DFT results

wolframite-type InVO₄ by r2SCAN => average distance from V to its 6 nearest neighbors 1.896 angstrom